{"formula": "Li6FeN4", "sg": "P42/nmc", "xc": "r2SCAN meta-GGA", "cell volume [Å³]": 198.0, "number of formula units Z": 2, "volume per atom [Å³]": 9.000}
{"formula": "cubic TaTiW2", "sg": "Fm-3m, No. 225", "xc": "DFT (PBEsol)", "cell volume [Å³]": 257.0, "number of atoms in the cell": 16}
{"formula": "hexagonal ZrHfN2", "sg": "P-6m2, No. 187", "xc": "MACE-MPA-0 (machine-learned potential)", "cell volume [Å³]": 47.83, "number of formula units Z": 1}
{"formula": "orthorhombic tin(II) sulfate", "sg": "Pnma, No. 62", "xc": "rVV10", "cell volume [Å³]": 332.4, "number of atoms in the cell": 24}
{"formula": "orthorhombic La4SbSe3", "sg": "Cmmm, No. 65", "xc": "r²SCAN+rVV10", "cell volume [Å³]": 476.5, "number of atoms in the cell": 16}
{"formula": "rhombohedral Sb2ScAlO6", "sg": "R3m, No. 160", "xc": "SevenNet-l3i5+D3(BJ) (machine-learned potential)", "cell volume (hexagonal axes) [Å³]": 390.5, "number of atoms in the cell": 30}
{"formula": "VNb6Au", "sg": "Amm2", "xc": "PET-MAD-S 1.6 (machine-learned potential)", "cell volume (16 atoms) [Å³]": 279.3, "volume per atom [Å³]": 17.45}
{"formula": "orthorhombic Na4LiH5", "sg": "Immm, No. 71", "xc": "r2SCAN meta-GGA", "cell volume [Å³]": 254.2, "number of formula units Z": 2}
{"formula": "hexagonal LiBaBi", "sg": "P63/mmc, No. 194", "xc": "r²SCAN+rVV10", "cell volume (6 atoms) [Å³]": 198.1}
{"formula": "Li2MgGeSe3S", "sg": "P1", "xc": "DFT (PBEsol)", "cell volume [Å³]": 185.2, "number of formula units Z": 1}
{"formula": "R-Nb2O5", "sg": "C2/m", "xc": "MACE-MPA-0+D3(BJ) (machine-learned potential)", "cell volume [Å³]": 202.9, "number of formula units Z": 2, "volume per atom [Å³]": 14.49}
{"formula": "FrRbTe5", "sg": "Cm", "xc": "r²SCAN+rVV10", "cell volume (Z = 2) [Å³]": 574.6}